IrCo2Ni (R-3m, No. 166)
functional: PBE
remark: not the ground state
conventional cell volume (hexagonal axes, 12 atoms): 146.2 Å³

O3-NaScO2
functional: PBEsol
conventional cell volume (hexagonal axes, Z = 3): 139.5 Å³
volume per atom: 11.62 Å³

CaMg2Bi2 (P-3m1)
functional: PBE+D3
conventional cell volume (Z = 1): 145.8 Å³
volume per atom: 29.15 Å³

MgRh2Ga (Fm-3m, No. 225)
functional: HSE06
conventional cell volume (Z = 4): 221.2 Å³